With r²SCAN, we obtain for PtTi₅Zn₄ in P4/mmm a second-order elastic constant C11 of 143 GPa, a second-order elastic constant C12 of 130 GPa, a second-order elastic constant C13 of 117 GPa, a second-order elastic constant C33 of 157 GPa, a second-order elastic constant C44 of 89.7 GPa and a second-order elastic constant C66 of 98.7 GPa.
With rev-vdW-DF2, we obtain for Te₇Y₂ in Cmcm a mean atomic volume of 30.5 Å^3/atom.
With r2SCAN+U and HSE06, we obtain for MoO₆TaV₂ in R3 (remark: signs depend on the cell's orientation) a piezoelectric coefficient d11 of 2.4 pC/N, a piezoelectric coefficient d14 of 3.5 pC/N, a piezoelectric coefficient d15 of -5.9 pC/N, a piezoelectric coefficient d22 of 1.1 pC/N, a piezoelectric coefficient d31 of -0.1 pC/N and a piezoelectric coefficient d33 of -1.7 pC/N.
With r2SCAN with HSE06 band edges, we obtain for Al replacing Zr (Al_Zr) in Ge₂O₆Zr in C2/c a charge-state transition level (1+/0) referenced to the VBM of 1.06 eV, a charge-state transition level (1+/0) under the CBM of 4.99 eV, a charge-state transition level (0/1-) referenced to the VBM of 1.61 eV and a charge-state transition level (0/1-) under the CBM of 4.44 eV.